WC on AlN(000-1) by r2SCAN with HSE06 band edges (remark: this method failed its lab check) -> electron barrier 2.76 eV, hole barrier 2.85 eV
a-Al0.6Zr0.4O1.46N0.16 on top of InAs by r2SCAN with hybrid band edges (remark: a learned potential made the glass; this method failed its lab check) -> electron barrier 3.157 eV, hole barrier 2.363 eV
Ru on ZnS(110) by r2SCAN with HSE06 band edges (remark: this method failed a lab check: a barrier's change between two contacts on one III–V crystal; this method failed a lab check: a barrier's change between two nitrides or other such compounds on Si or Ge) -> electron barrier 1.34 eV, hole barrier 2.02 eV
ZrCu5 on top of 3C-SiC(100) by r2SCAN with HSE06 band edges (remark: this method failed its lab check) -> electron barrier 0.66 eV, hole barrier 1.56 eV
K on top of AlGaSb2(110) by r2SCAN with HSE06 band edges (remark: this method failed a lab check: a barrier's change between two contacts on one III–V crystal; this method failed a lab check: a barrier's change between two nitrides or other such compounds on Si or Ge) -> electron barrier 0.24 eV, hole barrier 0.61 eV
orthorhombic ScGe2(010) on rhombohedral MgCN2(01-12) by r2SCAN+rVV10 with HSE06 band edges (remark: this method failed a lab check: a barrier's change between two metals on one substrate) -> electron barrier 0.970 eV, hole barrier 4.06 eV
tetragonal Sn(101) on hexagonal ScAl3C3(0001) by r2SCAN+rVV10 with HSE06 band edges (remark: this method failed a lab check: a barrier's change between two metals on one substrate) -> electron barrier 0.33 eV, hole barrier 0.40 eV
monoclinic Ni3Sn4(100) on orthorhombic AlGaN2(010) [wurtzite (10-10)] by r2SCAN+rVV10 with HSE06 band edges (remark: this method failed a lab check: a barrier's change between two metals on one substrate) -> electron barrier 2.23 eV, hole barrier 2.16 eV
HfSi on top of Si(110) by r2SCAN with HSE06 band edges -> electron barrier 0.339 eV, hole barrier 0.780 eV; vs experiment: HfSi on Si: Schottky barrier for electrons 0.53 eV (n-type)
BaGe6 on Si(110) by r2SCAN with HSE06 band edges -> electron barrier 0.71 eV, hole barrier 0.41 eV
interface between Co(0001) and SnO2(100) by r2SCAN+rVV10 with HSE06 band edges (remark: the interface didn't stay intact) -> electron barrier -0.28 eV
hexagonal NbN(10-10) on orthorhombic Sc2Te3(001) by r2SCAN+rVV10 with HSE06 band edges (remark: this method failed a lab check: a barrier's change between two metals on one substrate) -> electron barrier 0.79 eV, hole barrier -0.47 eV